Calculated properties

Q: What does r²SCAN give for monoclinic Y4C7 (space group P21/c, #14)?
A: The highest lattice vibrational frequency is 1799 1/cm, the centroid of the phonon DOS is 452 1/cm, the Debye temperature from the mean lattice vibrational frequency is 867 K, the largest gap in the phonon spectrum is 514 1/cm, the vibrational zero-point energy is 84.1 meV per atom and the specific isochoric heat capacity c_v at T = 298 K is 0.448 kJ/(kg K).

Task: estimate the r2SCAN+rVV10 result for monoclinic Fe2TaTe3 (space group P21/m, #11).
Answer: highest lattice vibrational frequency 284 1/cm, centroid of the phonon DOS 143 1/cm, Debye temperature from the mean lattice vibrational frequency 275 K, largest gap in the phonon spectrum 11 1/cm, vibrational zero-point energy 26.6 meV per atom and specific isochoric heat capacity c_v at T = 298 K 0.211 kJ/(kg K)

Task: estimate the r2SCAN+rVV10 result for monoclinic ThPo2Br2 (space group C2/m, #12) (remark: may be too low, without LO-TO splitting).
Answer: highest lattice vibrational frequency 173 1/cm

Q: What does r²SCAN give for rhombohedral alite (tricalcium silicate)?
A: The highest lattice vibrational frequency is 996 1/cm, the highest LO phonon frequency at Γ is 996 1/cm, the centroid of the phonon DOS is 383 1/cm, the Debye temperature from the mean lattice vibrational frequency is 734 K, the largest gap in the phonon spectrum is 253 1/cm and the vibrational zero-point energy is 71.2 meV per atom.